Calculations on Ga1 Ir1 Nb6 (Pm-3) with revTPSS yield a magnetic moment of 0.00 μB per formula unit.
With r²SCAN+rVV10, we obtain for VSCl (Pmmn) (remark: the magnetic order is undecided) a magnetic moment of 2.00 μB per formula unit.
With DFT (PBEsol), we obtain for F5 Mn1 Tl2 (P4/mmm) (remark: other calculations of this phase find no net moment) a magnetic moment of 4.0 μB per formula unit.
Calculations on Au1 Cr3 Ir2 Zr6 (Cmmm) with r²SCAN+rVV10 (remark: another spin order may be lower) yield a magnetic moment of 3.31 μB per formula unit.
Calculations on Na3YBr6 (P21/c) with r²SCAN+rVV10 yield a magnetic moment of 0.00 μB per formula unit.
With PBEsol+SOC, we obtain for Ba2 S2 Se2 V1 (I4/mmm) (remark: another spin order may be lower) a magnetic moment of 0.94 μB per formula unit.
Calculations on 9R-cesium nickel fluoride with DFT (r2SCAN) yield a magnetic moment of 0.00 μB per formula unit.
Calculations on Co7 Mo4 Ta2 (R3m) with DFT (PBEsol) yield a magnetic moment of 0.50 μB per formula unit.
Calculations on Al24 Ca1 O36 (Amm2) with hybrid DFT (HSE06) yield a magnetic moment of 0.00 μB per formula unit.
With DFT (r2SCAN), we obtain for Ga1 Rh1 Zr1 (P-62m) a magnetic moment of 0.00 μB per formula unit.
Calculations on Lu4Mn3O12 (I4/mmm) with PBE+U (remark: another spin order may be lower) yield a magnetic moment of 9.03 μB per formula unit.
Calculations on Fe1 Ni1 (Pm-3m) with DFT-LDA yield a magnetic moment of 3.28 μB per formula unit.
Calculations on MnTiF6 (manganese hexafluorotitanate) (Fm-3m) with DFT (r2SCAN) (remark: other calculations of this phase find no net moment) yield a magnetic moment of 5.00 μB per formula unit.
With DFT (PBE), we obtain for CrB (Cmcm) a magnetic moment of 0.00 μB per formula unit.
Calculations on Mn3 Pd5 Sn2 (R-3m) with DFT (r2SCAN) yield a magnetic moment of 8.62 μB per formula unit.
With DFT (r2SCAN), we obtain for As1 Pd1 Sb1 (P2_13) a magnetic moment of 0.00 μB per formula unit.